Computed values

Task: estimate the optB88-vdW result for PbZrO3 (Amm2).
Answer: conventional cell volume 147.7 Å³ and number of formula units Z 2